Computed values

Ca5Ag3 in P63/mcm by DFT-r2SCAN → L* (CIELAB colour) 91, a* 0.00, b* 7, CIELAB chroma C* 7
Ba4Hf3TiO12 in Amm2 by DFT-r2SCAN → max. EO coefficient rij 5.65 pm/V, (n³r)_max 53.1 pm/V, maximum electro-optic figure of merit n³r/ε (ε along the field) 1.45 pm/V
NaMnPaS4 in Imma by r2SCAN shifted to the HSE06 gap → theoretical offset of the absorption onset above the band gap 0.11 eV, direct absorption onset at α = 10 μm⁻¹ 2.60 eV, α_dir(589 nm) 0.00 per μm, limiting efficiency of a 0.5-micrometre-thick solar cell based on the direct absorption spectrum 15.4 %
LaCuO₂(01-12) [R-3m] deposited on WS₂(0001) [P6₃/mmc] by r2SCAN+rVV10 with HSE06 band edges → valence band offset Ev(film) − Ev(substrate) -0.0743 eV, conduction band offset Ec(film) − Ec(substrate) 2.24 eV
TbAs(100) [Fm-3m]/NaO(10-10) [P-62m] interface by r2SCAN+rVV10 with HSE06 band edges (remark: this method failed a lab check: a barrier's change between two metals on one substrate; 4f levels left out) → φBn 0.937 eV, φBp 3.04 eV
W3Pb in Pm-3n, +1.5% biaxial strain in the (111) plane by DFT-r2SCAN → a-axis lattice constant 5.197 Å, crystal density 17.96 g/cm^3, mean distance to the closest neighbouring atom 2.673 Å, shortest Pb nearest-neighbour distance 2.894 Å, longest Pb–neighbour distance in the first coordination sphere 2.916 Å, lattice strain perpendicular to the (111) planes -1.784 %
Mg₂HfGeO₆ in R3 by DFT-PBEsol → volume per atom 11 Å³ per atom
La2ScMg5 in I4/mmm by DFT-r2SCAN → electric field gradient Vzz at La -10.5 ×10²¹ V/m², asymmetry parameter η of the La EFG tensor 0.00, La quadrupolar coupling magnitude 52.2 MHz, highest La NQR frequency 11.2 MHz, electric field gradient Vzz at Sc -0.31 ×10²¹ V/m², asymmetry parameter η of the Sc EFG tensor 0.00